Simulation summary

Calculations on mercuric chromate (Cmcm) with r2SCAN yield an E(VB) − E(VB−1) of 0.04 eV. Calculations on BaBe2N2 (I4/mcm) with r2SCAN yield an E(VB) − E(VB−1) of 0.04 eV. With r2SCAN, we obtain for yttrium pentaphosphate (C2/c) an E(VB) − E(VB−1) of 0.00 eV. Calculations on La$_2$ZnZrO$_6$ (R$\bar{3}$) with r2SCAN yield an E(VB) − E(VB−1) of 0.05 eV. Calculations on RbPt$_2$S$_3$ (R$\bar{3}$m) with r2SCAN yield an E(VB) − E(VB−1) of 0.15 eV. With r2SCAN, we obtain for La$_2$Ce$_2$O$_5$Se$_2$ (I4/mmm) an E(VB) − E(VB−1) of 0.00 eV. With r2SCAN, we obtain for Y2OSeF2 (P63/m) an E(VB) − E(VB−1) of 0.00 eV. Calculations on Ba$_2$CdS$_2$F$_2$ (P$\bar{4}$m2) with r2SCAN yield an E(VB) − E(VB−1) of 0.00 eV. With r2SCAN+rVV10, we obtain for C$_{10}$H$_5$Cl$_2$NO$_2$ (P$\bar{1}$) an E(VB) − E(VB−1) of 0.02 eV. Calculations on SnSbS2Cl (P21/m, no. 11) with r2SCAN+rVV10 yield an E(VB) − E(VB−1) of 0.17 eV. With r2SCAN+rVV10, we obtain for AgIn$_3$Se$_5$ (P1) an E(VB) − E(VB−1) of 0.02 eV. Calculations on NaLi$_2$AcAs$_2$ (P$\bar{3}$m1) with r2SCAN yield an E(VB) − E(VB−1) of 0.03 eV. With r2SCAN+rVV10, we obtain for Ba$_2$AgSb (Fm$\bar{3}$m) an E(VB) − E(VB−1) of 1.33 eV. With r2SCAN+rVV10, we obtain for Tl2BiAsTe4 (P2/m) an E(VB) − E(VB−1) of 0.58 eV. Calculations on In$_2$F$_3$ (C2/m) with r2SCAN yield an E(VB) − E(VB−1) of 2.05 eV. Calculations on CuCoS$_2$ (R$\bar{3}$m) with r2SCAN yield an E(VB) − E(VB−1) of 0.00 eV. With r2SCAN+rVV10, we obtain for Rb$_2$AcSbTe$_4$ (P2/m) an E(VB) − E(VB−1) of 0.04 eV. Calculations on TlMgScCl$_6$ (P$\bar{3}$1c) with r2SCAN+rVV10 yield an E(VB) − E(VB−1) of 0.54 eV. Calculations on barium copper sulfur fluoride (P4/nmm) with r2SCAN yield an E(VB) − E(VB−1) of 0.00 eV. With r2SCAN, we obtain for Th(SeO3)2 (P21/c) an E(VB) − E(VB−1) of 0.00 eV. With r2SCAN+rVV10, we obtain for C$_{26}$H$_{28}$CdN$_4$O$_8$ (P$\bar{1}$) an E(VB) − E(VB−1) of 0.17 eV. With r2SCAN, we obtain for TlZnBe$_3$F$_9$ (P$\bar{6}$c2) an E(VB) − E(VB−1) of 0.00 eV. With r2SCAN, we obtain for strontium tantalum oxynitride (Ima2) an E(VB) − E(VB−1) of 0.79 eV. With r2SCAN, we obtain for LiRhSe$_2$ (P$\bar{3}$m1) an E(VB) − E(VB−1) of 0.42 eV. Calculations on C$_8$H$_{14}$N$_4$O$_4$S$_2$Zn (C2/c) with r2SCAN+rVV10 yield an E(VB) − E(VB−1) of 0.00 eV. With r2SCAN, we obtain for gallium(III) oxide (R3m) an E(VB) − E(VB−1) of 0.27 eV. With r2SCAN, we obtain for Mg$_{14}$CdZnO$_{16}$ (Pmmm) an E(VB) − E(VB−1) of 0.77 eV. Calculations on C$_5$NCl$_5$ (Pc) with r2SCAN+rVV10 yield an E(VB) − E(VB−1) of 0.00 eV. With r2SCAN+rVV10, we obtain for KNdCdCl$_6$ (P$\bar{3}$1c) an E(VB) − E(VB−1) of 0.00 eV. With r2SCAN+rVV10, we obtain for Cs2CuNbSe4 (Fddd) an E(VB) − E(VB−1) of 0.00 eV. With r2SCAN+rVV10, we obtain for gallium sesquisulfide (Cm) an E(VB) − E(VB−1) of 0.07 eV. With r2SCAN, we obtain for Th$_2$TiN$_4$ (Cmce) an E(VB) − E(VB−1) of 0.01 eV.